{"compound": "NiIn2GeO6", "space_group": "R3, rhombohedral", "method": "r2SCAN+U and HSE06", "piezoelectric stress coefficient e33 maximized over crystal orientation [C/m2]": 1.76, "maximum longitudinal piezoelectric strain constant [pC/N]": 8.1, "highest shear-mode piezoelectric charge coefficient [pC/N]": 6.8, "hydrostatic piezoelectric strain coefficient (magnitude) [pC/N]": 6.9, "highest longitudinal piezoelectric coefficient g [mV m/N]": 57.7, "maximum k_t² [%]": 9.5}
{"compound": "Rh2Mg3", "space_group": "P-3m1", "method": "HSE06", "E_f [eV atom⁻¹]": -0.4}
{"compound": "osmium oxide Os2O5", "space_group": "C2/c, monoclinic", "system": "recoil-free γ-ray resonance absorption by osmium-189", "method": "r2SCAN", "Os Mössbauer isomer shift with respect to the ¹⁸⁹Ir source [mm/s]": 0.06}
{"compound": "cesium lanthanum fluoride CsLa3F10", "space_group": "Fm-3m, cubic", "method": "r2SCAN", "calculated Eg^dir [eV]": 7.15}
{"compound": "Hf0.75Sc0.2Si0.05O0.76N0.76 glass", "method": "r2SCAN+rVV10", "remark": "a learned potential made the glass; this method failed its lab check; its conductivities tend to be low", "kAF (T = 600 K) [W/mK]": 0.925}
{"compound": "niobium cobalt arsenide NbCoAs", "space_group": "Pnma, orthorhombic", "method": "r2SCAN", "magnetic ordering temperature in the mean-field approximation [K]": 384, "Weiss temperature θW [K]": 384}
{"compound": "Cd2Sn4Zn2O7N", "space_group": "Cm, monoclinic", "system": "middle pair", "method": "B3LYP", "calculated widest gap in the density of states around EF [eV]": 1.626, "calculated occupied-unoccupied gap [eV]": 1.626}
{"compound": "amorphous B0.9Hf0.1O0.94N0.4 on 4H-SiC", "method": "dielectric-dependent PBE0", "remark": "a learned potential made the glass", "calculated gate dielectric bandgap [eV]": 7.262}